First-principles data

With PET-OMat-S (machine-learned potential), we obtain for Sn₂Cu₂Rb₃Cs (Pm, no. 6) a volume of the conventional unit cell of 330.4 Å³ and a number of atoms in the cell of 8.
With PBEsol, we obtain for Ni₂NbSi₂ (I4/mmm, no. 139) a volume of the conventional unit cell (10 atoms) of 126.6 Å³.
With r2SCAN+rVV10, we obtain for Sb₂TeSe₂ (P3̄m1, no. 164) a volume of the unit cell of 147.4 Å³ and a number of formula units Z of 1.
With PBE, we obtain for AlGa₅Sb₅P (Cm, no. 8) a volume of the conventional unit cell (Z = 2) of 681.1 Å³.